Calculated properties

Crystal  Space group  Method  Result
AgInAl4Te8  C2  r2SCAN+rVV10  elastic constant C11 58.3 GPa; elastic constant C12 27.9 GPa; elastic constant C13 12.5 GPa; elastic constant C22 48.6 GPa; elastic constant C23 27.7 GPa; elastic constant C33 58.2 GPa
Ba6Sb3P  P21/c  r2SCAN+rVV10  elastic constant C11 37.5 GPa; elastic constant C12 23.9 GPa; elastic constant C13 18.0 GPa; elastic constant C22 56.0 GPa; elastic constant C23 18.4 GPa; elastic constant C33 30.5 GPa
C9H13N5S2  P-1  r2SCAN+rVV10  elastic constant C11 43.9 GPa; elastic constant C12 8.3 GPa; elastic constant C13 15.4 GPa; elastic constant C22 24.3 GPa; elastic constant C23 6.4 GPa; elastic constant C33 21.0 GPa
MgBiO2F  P21/m  r2SCAN  elastic constant C11 32.8 GPa; elastic constant C12 25.2 GPa; elastic constant C13 30.1 GPa; elastic constant C22 150 GPa; elastic constant C23 97.2 GPa; elastic constant C33 115 GPa
Sb3O4F  P21/c  r2SCAN  elastic constant C46 -3.4 GPa
nickel fluoride (NiF3)  C2/m  r2SCAN+U+rVV10  elastic constant C11 121 GPa; elastic constant C12 43.5 GPa; elastic constant C13 17.9 GPa; elastic constant C22 117 GPa; elastic constant C23 8.1 GPa; elastic constant C33 37.7 GPa
MgAg2P2S6  C2/c  r2SCAN+rVV10  elastic constant C46 -0.3 GPa
CoY4Se2S  P2/m  r2SCAN  elastic constant C11 131 GPa; elastic constant C12 40.8 GPa; elastic constant C13 45.4 GPa; elastic constant C22 126 GPa; elastic constant C23 51.3 GPa; elastic constant C33 132 GPa
Y-Pd-Zn-Ga compound Y2PdZn4Ga3  P-4m2  r2SCAN  elastic constant C11 133 GPa; elastic constant C12 59.4 GPa; elastic constant C13 80.2 GPa; elastic constant C33 139 GPa; elastic constant C44 39.2 GPa; elastic constant C66 41.5 GPa
C8H18N10S2  P-1  r2SCAN+rVV10  elastic constant C45 -0.3 GPa; elastic constant C46 0.9 GPa; elastic constant C56 0.0 GPa
CaLa2CoO6  P-1  r2SCAN+U  elastic constant C24 22.1 GPa; elastic constant C25 13.2 GPa; elastic constant C26 -17.4 GPa; elastic constant C34 -21.8 GPa; elastic constant C35 -13.9 GPa; elastic constant C36 -0.9 GPa
perovskite RhCaO3  -  r2SCAN  elastic constant C11 297 GPa; elastic constant C12 132 GPa; elastic constant C13 167 GPa; elastic constant C22 307 GPa; elastic constant C23 114 GPa; elastic constant C33 247 GPa
C14H11BrO2S  P21  r2SCAN+rVV10  elastic constant C11 15.4 GPa; elastic constant C12 9.9 GPa; elastic constant C13 8.4 GPa; elastic constant C22 20.1 GPa; elastic constant C23 10.8 GPa; elastic constant C33 41.5 GPa
Na2HPO3·5H2O  Pmn21  r2SCAN+rVV10 and r2SCAN  elastic constant C44 17.9 GPa; elastic constant C55 7.9 GPa; elastic constant C66 9.1 GPa
Sr-Mg-Ga compound Sr5Mg4Ga4  I4/m  r2SCAN  elastic constant C16 6.2 GPa
gadolinium aluminum oxide (Gd4Al4O11)  P1  r2SCAN  elastic constant C44 146 GPa; elastic constant C55 138 GPa; elastic constant C66 92.9 GPa; elastic constant C14 2.7 GPa; elastic constant C15 -2.7 GPa; elastic constant C16 10.6 GPa
yttrium scandium antimonide (Y2Sc3Sb2)  C2/m  r2SCAN+rVV10  elastic constant C46 4.9 GPa
MgIn4SnS8  R3m  r2SCAN  elastic constant C11 103 GPa; elastic constant C12 53.7 GPa; elastic constant C13 48.0 GPa; elastic constant C33 91.8 GPa; elastic constant C44 15.8 GPa; elastic constant C14 9.2 GPa
V-W-Mo compound VW4Mo  C2/m  r2SCAN  elastic constant C46 0.4 GPa
Zr-Co-Ga compound Zr4CoGa3  Pmm2  r2SCAN  elastic constant C11 153 GPa; elastic constant C12 123 GPa; elastic constant C13 73.3 GPa; elastic constant C22 178 GPa; elastic constant C23 64.5 GPa; elastic constant C33 245 GPa
Zr4CSe5  C2/m  r2SCAN  elastic constant C11 143 GPa; elastic constant C12 24.1 GPa; elastic constant C13 23.9 GPa; elastic constant C22 174 GPa; elastic constant C23 42.2 GPa; elastic constant C33 129 GPa
iron germanide (Fe9Ge)  C2/m  r2SCAN  elastic constant C44 53.1 GPa; elastic constant C55 100 GPa; elastic constant C66 109 GPa; elastic constant C15 46.0 GPa; elastic constant C25 -22.0 GPa; elastic constant C35 -22.3 GPa
Hf-Pd-Ag compound HfPdAg  Cmcm  r2SCAN  elastic constant C44 60.5 GPa; elastic constant C55 23.3 GPa; elastic constant C66 67.5 GPa
La-Al-Sn compound La3Al2Sn2  Immm  r2SCAN  elastic constant C44 32.1 GPa; elastic constant C55 34.4 GPa; elastic constant C66 59.2 GPa
C8H15AlN4O8P2  P-1  r2SCAN+rVV10  elastic constant C44 9.5 GPa; elastic constant C55 10.6 GPa; elastic constant C66 10.4 GPa; elastic constant C14 -1.5 GPa; elastic constant C15 2.1 GPa; elastic constant C16 -3.7 GPa
La2MnRh2  Immm  r2SCAN  elastic constant C44 10.6 GPa; elastic constant C55 7.0 GPa; elastic constant C66 13.2 GPa
(NH4)2HPO4  P21/c  r2SCAN+rVV10  elastic constant C11 42.1 GPa; elastic constant C12 21.5 GPa; elastic constant C13 12.3 GPa; elastic constant C22 62.9 GPa; elastic constant C23 11.5 GPa; elastic constant C33 24.2 GPa
strontium nickel titanium oxide (Sr2NiTiO6)  Fm-3m  r2SCAN+U  elastic constant C11 332 GPa; elastic constant C12 111 GPa; elastic constant C44 124 GPa
VCoRuZn  F-43m  r2SCAN  elastic constant C11 306 GPa; elastic constant C12 160 GPa; elastic constant C44 116 GPa
scandium copper arsenide (ScCu2As2)  P-3m1  r2SCAN  elastic constant C11 163 GPa; elastic constant C12 66.0 GPa; elastic constant C13 82.9 GPa; elastic constant C33 134 GPa; elastic constant C44 25.3 GPa; elastic constant C14 9.7 GPa
Sr2PO4I  P21/c  r2SCAN  elastic constant C11 37.0 GPa; elastic constant C12 12.1 GPa; elastic constant C13 21.8 GPa; elastic constant C22 94.6 GPa; elastic constant C23 35.0 GPa; elastic constant C33 60.2 GPa
C16H11NO2  P-1  r2SCAN+rVV10  elastic constant C24 21.5 GPa; elastic constant C25 5.4 GPa; elastic constant C26 1.2 GPa; elastic constant C34 24.5 GPa; elastic constant C35 17.2 GPa; elastic constant C36 10.9 GPa